Compound, Space group, Functional, Electronic density of states near the Fermi level (within about 0.4 eV) [states/eV per atom]
NiIn5, I4/mcm, SCAN, 0.316